Computed values

With r2SCAN, we obtain for CrMoO3 (R3c) a volume of the unit cell (hexagonal axes, 30 atoms) of 318.3 Å³.
Calculations on ThSbTe (P4/nmm, No. 129) with r2SCAN yield a volume of the unit cell (6 atoms) of 181.6 Å³.
With PET-OMAD-S (machine-learned potential), we obtain for GaScN2 (P3m1) a volume of the unit cell of 51.07 Å³ and a number of formula units Z of 1.
Calculations on nitratine (nitrate of soda) (R-3c, No. 167) with HSE06 yield a volume of the unit cell (hexagonal axes) of 381.3 Å³ and a number of formula units Z of 6.
Calculations on Cu5Zn4Ga intermetallic (P4/mmm, No. 123) with r2SCAN yield a volume of the unit cell of 125.8 Å³, a number of atoms in the cell of 10 and a volume per atom of 12.58 Å³.
Calculations on ZnMgSSe (P3m1, No. 156) with rSCAN yield a volume of the unit cell of 181.3 Å³ and a number of formula units Z of 2.
With r²SCAN+rVV10, we obtain for Be5La4B11O27F (P1, No. 1) a volume of the unit cell (48 atoms) of 406.6 Å³.
Calculations on the magnesium lead zinc selenide MgPbZnSe3 (P3m1, No. 156) with r2SCAN yield a volume of the unit cell (6 atoms) of 136.1 Å³.
Calculations on Sr3Be2O5 (P21/c) with r2SCAN yield a volume of the unit cell (Z = 2) of 278.4 Å³ and a volume per atom of 13.92 Å³.
Calculations on FeRh3 intermetallic (Cmmm, No. 65) with r2SCAN yield a volume of the unit cell (8 atoms) of 107.7 Å³ and a volume per atom of 13.46 Å³.
Calculations on InP (indium monophosphide) (P42/mnm, No. 136) with r²SCAN+rVV10 yield a volume of the unit cell of 214.6 Å³ and a number of atoms in the cell of 8.
Calculations on Ni2Ag3Al3 intermetallic (P4mm, No. 99) with PBEsol yield a volume of the unit cell (Z = 1) of 114.7 Å³.
Calculations on La2TeI2 (P-3m1, No. 164) with vdW-DF-cx yield a volume of the unit cell of 189.0 Å³ and a number of atoms in the cell of 5.
Calculations on MgNi2Al intermetallic (P4/mmm, No. 123) with HSE06 yield a volume of the unit cell (Z = 1) of 51.11 Å³.
Calculations on B4 magnesium monoxide with LDA yield a volume of the unit cell (Z = 2) of 46.88 Å³.
With r2SCAN, we obtain for CrCaKO4F (P21/c, No. 14) a volume of the unit cell of 509.8 Å³, a number of atoms in the cell of 32 and a volume per atom of 15.93 Å³.